## Ag₂SrTe₂ [No. 164]
HSE06 results
unit cell volume (5 atoms): 148.1 Å³

## Co₃S₄ [No. 227]
PBE results
conventional cell volume: 801.2 Å³
number of formula units Z: 8

## TlWCl₆ [No. 216]
LDA results
volume of the conventional unit cell (Z = 4): 812.9 Å³

## AgSc₅S₈ [No. 216]
r2SCAN results
volume of the unit cell: 1235 Å³
number of formula units Z: 4

## SnZnSiO₅ [No. 11]
HSE06 results
unit-cell volume: 214.6 Å³
number of atoms in the cell: 16

## Zn₄Pd₃ [No. 71]
r2SCAN+rVV10 results
unit cell volume (14 atoms): 192.1 Å³

## AlCuAg₂ [No. 10]
r2SCAN results
volume of the unit cell (Z = 1): 61.19 Å³

## Mg₂BN₂Br [No. 15]
r2SCAN+rVV10 results
volume of the conventional unit cell: 366.7 Å³
number of formula units Z: 4

## In₂CuAg₂Pd [No. 156]
PBEsol results
cell volume V: 100.8 Å³
number of formula units Z: 1

## VMo₂WSeO₇ [No. 8]
LDA results
unit cell volume (24 atoms): 291.1 Å³
volume per atom: 12.13 Å³

## CaO₂ [No. 33]
r2SCAN results
unit-cell volume (12 atoms): 148.8 Å³
volume per atom: 12.40 Å³

## TaHf₅ [No. 189]
OFR2 results
unit cell volume: 126.5 Å³
number of atoms in the cell: 6

## Rb2HgSnO4 [P4/mmm]
r2SCANh results
unit-cell volume: 139.7 Å³
number of formula units Z: 1

## Al3CuS3Te2 [P-62m]
PBE results
conventional cell volume (Z = 1): 256.0 Å³
volume per atom: 28.44 Å³

## TiScCN [No. 160]
PBE results
volume of the unit cell (hexagonal axes): 130.8 Å³
number of atoms in the cell: 12

## ScLaO₂Se [No. 63]
HSE06 results
cell volume V (20 atoms): 360.5 Å³

## CrScLa₂Se₆ [No. 14]
r2SCAN results
unit cell volume: 494.6 Å³
number of atoms in the cell: 20

## calcite CaCO₃ [No. 167]
r2SCAN+rVV10 results
conventional cell volume (hexagonal axes): 363.0 Å³
number of atoms in the cell: 30
volume per atom: 12.10 Å³

## Pd₅Ru₄ [No. 139]
PBEsol results
unit cell volume (Z = 2): 252.6 Å³
volume per atom: 14.03 Å³

## Cd₂ZnPbSSe₃ [No. 6]
PET-OMAD-S (machine-learned potential) results
unit cell volume: 216.5 Å³
number of formula units Z: 1

## Pr₃CBr₅ [No. 12]
r2SCAN+rVV10 results
unit cell volume (36 atoms): 1058 Å³

## AgOCN [No. 11]
rev-vdW-DF2 results
cell volume V (Z = 2): 122.2 Å³

## AlZn₄La₆Si [No. 139]
SevenNet-l3i5 (machine-learned potential) results
unit cell volume: 636.3 Å³
number of formula units Z: 2
volume per atom: 26.51 Å³

## Ga₂Ag₅Ba [No. 71]
PET-OMAD-S (machine-learned potential) results
unit cell volume (16 atoms): 327.7 Å³
volume per atom: 20.48 Å³